Simulation summary

formula	symmetry	functional	result
orthorhombic NaLaTi2S6	Amm2, No. 38	MACE-MPA-0 (machine-learned potential)	unit-cell volume (20 atoms) 434.8 Å³; volume per atom 21.74 Å³
Ag2Nb(S2)(P2S6)	Pnma	AM05	unit-cell volume 2202 Å³; number of formula units Z 8
trigonal InAsAl2P4	P3m1, No. 156	GFN1-xTB (tight binding)	unit-cell volume 179.0 Å³; number of atoms in the cell 8; volume per atom 22.37 Å³
rhombohedral RbAuICl	R3m, No. 160	WC	unit-cell volume (hexagonal axes, 12 atoms) 602.0 Å³
RbBiTh2S6	C2/m	HSE06+D3	unit-cell volume (20 atoms) 614.8 Å³
monoclinic Pd2Ag7Cu3Sn4	Pm, No. 6	DFT-PBEsol	unit-cell volume 267.1 Å³; number of formula units Z 1; volume per atom 16.69 Å³
SrHgGa	P63/mmc	DFT (r2SCAN)	unit-cell volume (Z = 2) 160.2 Å³
tetragonal HfZr2SiO8	I-4, No. 82	DFT-PBE	unit-cell volume 261.2 Å³; number of atoms in the cell 24
monoclinic Hg3Bi2S2Cl8	C2/m, No. 12	r²SCAN+D3(BJ)	unit-cell volume 799.4 Å³; number of formula units Z 2
orthorhombic Be2NbN3	Pbcn, No. 60	DFT (r2SCAN)	unit-cell volume 229.9 Å³; number of atoms in the cell 24
monoclinic SnC3Si8	Cm, No. 8	DFT-PBEsol	unit-cell volume (Z = 2) 371.9 Å³
cubic MgTiRhAl	F-43m, No. 216	DFT (r2SCAN)	unit-cell volume 241.4 Å³; number of formula units Z 4
tetragonal K2FeGeTe4	I-42m, No. 121	DFT (r2SCAN)	unit-cell volume 1049 Å³; number of formula units Z 4
orthorhombic PbHgSeCl2	Cmcm, No. 63	DFT (r2SCAN)	unit-cell volume 544.8 Å³; number of atoms in the cell 20
orthorhombic NaLaZr2O6	Imm2, No. 44	DFT (r2SCAN)	unit-cell volume 270.4 Å³; number of atoms in the cell 20
monoclinic Zr5Ge3O16	C2, No. 5	DFT (r2SCAN)	unit-cell volume (Z = 2) 517.4 Å³